Ag2GaAlS4 (silver gallium aluminum sulfide) in I-4, interstitial H atom; HSE06; transition level above valence band (+1/-1): 1.99 eV; transition level below conduction band (+1/-1): 0.72 eV